Simulation summary

| Crystal | Symmetry | Case | Method | Result |
|---|---|---|---|---|
| Cs2Ni3S4 | P63/mmc | at 300 K | r2SCAN+rVV10 | cubic-to-harmonic force ratio in percent at classical thermal displacements 20; Γ_4ph as a percentage of Γ_total for heat-carrying phonons 8; tunnelling contribution as a percentage of thermal conductivity 3 |
| Mn8N | P42/mnm | - | r2SCAN | average Bader volume of Mn 14.0 Å3; average Bader volume of N 10.5 Å3 |
| Ti2RuZn | P4/mmm | uniaxial strain ∥ [001]: -1% | r2SCAN | lowest zone-center optical phonon frequency (negative if imaginary) 158.1 cm^-1 |
| Nb9WO25 | C2 | - | r2SCAN+U | modulus of rigidity (G) 67.5 GPa; modulus of elasticity in tension 178 GPa; Poisson ratio 0.32; ρ 4.88 g/cm^3; bulk modulus (K) 160 GPa; Ranganathan–Ostoja-Starzewski anisotropy index 1.1 |
| TiPd4Au2 | C2/m | - | r2SCAN | elastic tensor component C46 1.3 GPa |
| CaUPd6 | P4/mmm | - | r2SCAN | Bader partial charge averaged over Ca sites 1.33 e; Bader partial charge averaged over U sites 1.59 e; Bader partial charge averaged over Pd sites -0.49 e |
| Cs2EuI4 | I4/mmm | - | r2SCAN+rVV10 | in-plane (ab) electron effective mass 0.34 m_e |
| Nb6PtGe | Pm-3 | - | r2SCAN | atomic volume 17.2 Å^3/atom |
| Zr6CI14 | Cmce | - | r2SCAN+rVV10 shifted to the HSE06 gap | zero-frequency electronic refractive index 2.72; electronic part of the relative permittivity (ε_el) 7.39; index of refraction at 589 nm 3.57; long-wavelength birefringence 0.066; Δn(589 nm) 0.536; optical absorption edge at 1 μm⁻¹ (direct transitions only) 1.47 eV |
| Ca3Pd2P3 | Cmcm | - | r2SCAN | Bader partial charge averaged over Ca sites 1.43 e; Bader partial charge averaged over Pd sites -0.65 e; Bader partial charge averaged over P sites -0.99 e |
| ScZr5C6 | C2/m | - | r2SCAN | n(Sc 3d) per atom summed over filled states 1.8; n(Zr 4d) per atom summed over filled states 2.7; n(C 2p) per atom summed over filled states 3.3; occupied C 2p band centre relative to E_F -2.05 eV |
| ordered ZnTe0.2Se0.8(01-120) | R3m | outermost layer Zn5TeSe4, subsurface Zn5TeSe4, from the bulk band edges | r2SCAN | surface electron affinity χ 4.15 eV |